| Crystal | Space group | Case | Functional | Result |
|---|---|---|---|---|
| hafnium zirconium selenide (HfZr₂Se₆) | P3̄m1 | 300 K | r2SCAN+rVV10 | lattice thermal conductivity 7.1 W/(m K); isotopically pure lattice thermal conductivity 7.2 W/(m K); lattice thermal conductivity in 100 nm grains 4.4 W/(m K); lattice thermal diffusivity 4.6 mm²/s; isochoric heat capacity 1.55 MJ/(m³ K); heat capacity weighted anharmonic linewidth percent of frequency 2.2 |
| cesium iron oxide (Cs₅FeO₄) | P2₁/c | - | r2SCAN+U+rVV10 shifted to the HSE06 gap | refractive index at 589 nm (at 36° from a) 1.93; refractive index at 589 nm (at 35° from b) 1.93; refractive index at 589 nm (at 21° from c) 1.99 |
| TlNbI3Br3 | R3 | - | r2SCAN+rVV10 | formation energy -0.8 eV/atom |
| NdSeF | P4/nmm | electrons | r2SCAN with spin–orbit coupling | highest power factor over relaxation time (300 K) 3.2 ×10¹⁰ W/(m K² s); highest power factor over relaxation time (600 K) 8.9 ×10¹⁰ W/(m K² s); highest power factor over relaxation time (900 K) 16 ×10¹⁰ W/(m K² s) |
| KAuF6 | R-3m | - | r2SCAN shifted to the HSE06 gap | refractive index at long wavelengths 1.68; electronic permittivity 2.84; refractive index at 589 nm 1.72; birefringence at long wavelengths 0.049; birefringence at 589 nm 0.053; Abbe number 28 |
| zirconium nickel selenide (Zr₆NiSe₂) | P6̄2m | - | r2SCAN meta-GGA | mean Bader charge (Zr) 0.87 e; mean Bader charge (Ni) -1.95 e; mean Bader charge (Se) -1.64 e |
| Cr5Se6S2 | P-3m1 | - | r2SCAN meta-GGA | density 5.13 g/cm³; energy above competing phases 41 meV/atom; cohesive energy 3.78 eV/atom; states at Fermi level 0.28 per eV per atom |
| Pd3SnTe | Pmc21 | - | r2SCAN meta-GGA | mean Bader charge (Pd) -0.29 e; mean Bader charge (Sn) 0.74 e; mean Bader charge (Te) 0.12 e |
| Y3AgIn3Ge2 | P-62m | - | r2SCAN meta-GGA | interband ε2 (3 eV) 16; interband ε2 (5 eV) 5.9 |
| intermetallic BaPdZnIn | R3m | - | r2SCAN meta-GGA | electrons per atom (filled shells, In 5s) 1.6; band centre from the Fermi level (filled shells, In 5s) -5.29 eV; electrons per atom (filled shells, In 5p) 2.9; band centre from the Fermi level (filled shells, In 5p) -1.97 eV |
| copper mercury indium sulfide (CuHg₂InS₄) | I4̄ | - | r2SCAN meta-GGA | shear modulus 20 GPa; Young's modulus 55 GPa |
| ordered Ga₀.₅Al₀.₅N | P3m1 | temperature: 300 | r2SCAN meta-GGA | lattice thermal conductivity along c at 300 K by the Boltzmann equation in r2SCAN 132.79 W/(m K) |